Calculated properties

We ran PBE0 on Be on Ga's site next to a vacancy of O in β-Ga2O3 (C2/m) and found that its binding energy (positive if they attract) (Be_Ga(-1) + v_O(+2) → Be_Ga–v_O(+1)) is 1.88 eV and its binding energy (positive if they attract) (Be_Ga(-1) + v_O(0) → Be_Ga–v_O(-1)) is 0.26 eV.